Computed values

Rb3Ca2BiO6 (rubidium calcium bismuth oxide) (C2/m) by r²SCAN -> cell volume V (Z = 2) 404.6 Å³
ReFe5Ni (R3m) by MACE-MPA-0 (machine-learned potential) -> cell volume V (hexagonal axes, 21 atoms) 257.5 Å³
SnSiAs2S2 (P1) by vdW-DF2 -> unit-cell volume 172.3 Å³, number of formula units Z 1
Pd5Zn2As (palladium zinc arsenide) (Pbam) by r²SCAN -> unit cell volume 234.1 Å³, number of formula units Z 2
Rb2MgH4 (I4/mmm) by HSE -> unit cell volume 244.6 Å³, number of atoms in the cell 14
TiMoN (titanium molybdenum nitride) (I41md) by GGA-PBEsol -> cell volume 141.8 Å³, number of formula units Z 4
Si2GeC (P-4m2) by DFT-LDA -> unit cell volume 58.11 Å³, number of formula units Z 1
HgMnTe2 (Cm) by PBE+U -> unit cell volume 281.8 Å³, number of atoms in the cell 8
NaCd2InS4 (sodium cadmium indium sulfide) (Fmm2) by GGA-PBEsol -> volume of the conventional unit cell 813.5 Å³, number of atoms in the cell 32
Y2Lu2S5O (C2) by GGA-PBE -> conventional cell volume (Z = 2) 452.5 Å³, volume per atom 22.62 Å³
CoCN2 (P63/mmc) by r²SCAN -> volume of the conventional unit cell 70.80 Å³, number of formula units Z 2
MgPd3 intermetallic (Pmmn) by PET-OMat-S (machine-learned potential) -> unit cell volume (8 atoms) 125.6 Å³, volume per atom 15.70 Å³
Y3Ga2Al3N8 (yttrium gallium aluminum nitride) (P3m1) by GGA-PBE -> conventional cell volume (Z = 1) 219.1 Å³, volume per atom 13.69 Å³
SiTe (F-43m) by rev-vdW-DF2 -> cell volume 279.0 Å³, number of atoms in the cell 8
AgZn2InS4 (I-42m) by r²SCAN -> cell volume V 350.9 Å³, number of atoms in the cell 16
Al6P3AsSb2 (P3m1) by r²SCAN -> cell volume 284.4 Å³, number of formula units Z 1, volume per atom 23.70 Å³
CeCoIn5 (P4/mmm) by GGA-PBE -> unit cell volume (7 atoms) 163.0 Å³
Ca2SnPBr3 (P4/mmm) by MS2 -> conventional cell volume (Z = 1) 206.2 Å³
LaCoRhPt3 (Imma) by r²SCAN (remark: not the ground state) -> conventional cell volume (Z = 4) 429.0 Å³, volume per atom 17.87 Å³
MgZrSn intermetallic (P4/nmm) by GGA-PBEsol -> volume of the conventional unit cell (6 atoms) 129.9 Å³
Na2Fe(CO3)2 (P-1) by r²SCAN+U -> unit-cell volume 117.0 Å³, number of atoms in the cell 11
Ti2MoC2Si (P-6m2) by r²SCAN -> cell volume 142.6 Å³, number of atoms in the cell 12
HgZnS2 (mercury zinc sulfide) (P63mc) by PET-MAD-S 1.6 (machine-learned potential) -> cell volume V 181.4 Å³, number of atoms in the cell 8
Sn3As4 (tin arsenide) (I-43d) by HSE -> cell volume (28 atoms) 769.5 Å³
AlIn3P3Sb (Pm) by r²SCAN -> volume of the unit cell 211.0 Å³, number of atoms in the cell 8, volume per atom 26.38 Å³
Rb3Tl3CrBr8 (rubidium thallium chromium bromide) (C2/m) by r²SCAN+U+rVV10 -> unit cell volume (30 atoms) 1164 Å³
Th2WSiN6 (R-3) by r²SCAN -> cell volume (hexagonal axes, Z = 3) 345.3 Å³
Ba4AsTe3 (Pm-3m) by PET-MAD-S 1.6 (machine-learned potential) -> unit cell volume 337.9 Å³, number of formula units Z 1
C12H4I4Te2S4 (P-1) by rVV10 -> unit-cell volume (Z = 1) 514.7 Å³
zinc-blende CdS (F-43m) by LAK -> unit cell volume (Z = 4) 212.4 Å³
CeNiAl3Si (cerium nickel aluminum silicide) (Cm) by r²SCAN -> cell volume 406.7 Å³, number of atoms in the cell 24
Au3AgCu2 (P4/mmm) by EAM (force field) -> unit-cell volume 91.32 Å³, number of formula units Z 1, volume per atom 15.22 Å³